At the r2SCAN level, a neutral barium monovacancy (VBa) in MgBaSi (#129) (Ba-rich) shows an E_f of 2.5 eV.